Simulation summary

## Hf4NbIr3 in I4/mmm
r2SCAN meta-GGA results
states at the Fermi level: 0.42 per eV per atom

## Sr2ZnSbO6 in I4/m
r2SCAN meta-GGA results
states at the Fermi level: 0.54 per eV per atom

## SrScAsH2 in Cmcm
r2SCAN meta-GGA results
states at the Fermi level: 0.005 per eV per atom

## FeZn7 in Fm-3m
r2SCAN meta-GGA results
states at the Fermi level: 0.28 per eV per atom

## dysprosium nickel borocarbide (DyNi2B2C) in I4/mmm
r2SCAN meta-GGA results
states at the Fermi level: 0.53 per eV per atom

## Au5In2 in C2/c
r2SCAN meta-GGA results
states at the Fermi level: 0.27 per eV per atom

## Ba2PdS3 in Immm
r2SCAN+rVV10 results
states at the Fermi level: 0.31 per eV per atom

## Sc4AsS3 in Cmmm
r2SCAN meta-GGA results
states at the Fermi level: 0.46 per eV per atom

## La2YMg9 in R-3m
r2SCAN meta-GGA results
states at the Fermi level: 0.75 per eV per atom

## Ba2NiPd3Sn4 in P-4m2
r2SCAN meta-GGA results
states at the Fermi level: 0.58 per eV per atom

## CoNiGa3 in P2/m
r2SCAN meta-GGA results
states at the Fermi level: 0.40 per eV per atom

## Nb4Rh3Ir in Pmmm
r2SCAN meta-GGA results
states at the Fermi level: 0.79 per eV per atom

## Pd3Au2B in Immm
r2SCAN meta-GGA results
states at the Fermi level: 0.30 per eV per atom

## La2TiCuAs2O2 in P-4m2
r2SCAN meta-GGA results
states at the Fermi level: 0.22 per eV per atom

## Co2Pt in Pnma
r2SCAN meta-GGA results
states at the Fermi level: 0.74 per eV per atom

## V4Re in R-3m
r2SCAN meta-GGA results
states at the Fermi level: 1.12 per eV per atom

## Ni3Sb in Pm-3m
r2SCAN meta-GGA results
states at the Fermi level: 0.83 per eV per atom

## NiPtCu6 in P4/mmm
r2SCAN meta-GGA results
states at the Fermi level: 0.46 per eV per atom

## Y5Zr in Amm2
r2SCAN meta-GGA results
states at the Fermi level: 1.16 per eV per atom

## Sc3FeGa3Ge2 in P-62m
r2SCAN meta-GGA results
states at the Fermi level: 0.24 per eV per atom

## Sc6FeCu5 in Immm
r2SCAN meta-GGA results
states at the Fermi level: 0.77 per eV per atom

## IrTe2S6 in C2/m
r2SCAN+rVV10 results
states at the Fermi level: 0.20 per eV per atom

## SrMg6Au4 in P-6m2
r2SCAN meta-GGA results
states at the Fermi level: 0.46 per eV per atom

## Y8CuAl3 in P63mc
r2SCAN meta-GGA results
states at the Fermi level: 0.96 per eV per atom